r2SCAN predicts that the (10-10) surface of Ti2Si [P-62m] (5.9 Å film) has a density of electronic states g(E) within roughly 0.2 eV on either side of the Fermi level of 1.517 states/eV per atom.
r2SCAN predicts that La2Ir3Ge5 [Ibam] has a N(E$_F$) with SOC of 0.35 per eV per atom.
r2SCAN predicts that Np1 O5 Tl4 [I4/m] has a distance to the convex hull of 0.0 meV per atom, a cohesive energy E$_c$ of 4.41 eV/atom, a theoretical density of 9.70 g/cm³ and a heat of formation with spin-orbit effects included of -1.690 eV/atom.
r2SCAN predicts that Nb6AlSb [Pm-3] has a R at λ = 450 nm of 56 %, a R at λ = 550 nm of 56 %, a R at λ = 633 nm of 58 % and a R at λ = 650 nm of 57 %.